DFT results

compound  space group  functional  volume per atom [Å³/atom]
AgTlS  Pnma, orthorhombic  r2SCAN  24.3
Ru₃TiZr₂  P4/mmm, tetragonal  r2SCAN  16.4